Computed values

According to r²SCAN, BaYB12 [P4/mmm, tetragonal] has a formation energy of -0.5 eV atom⁻¹. At the GGA-PBEsol level, ScAuTe2 [R-3m, rhombohedral] shows a formation energy of -0.6 eV atom⁻¹. At the r²SCAN level, YAu4Si2 [Cmmm, orthorhombic] shows a formation energy of -0.5 eV atom⁻¹. At the r²SCAN level, Ni8Pt3Ga [Cm, monoclinic] shows a formation energy of -0.1 eV atom⁻¹.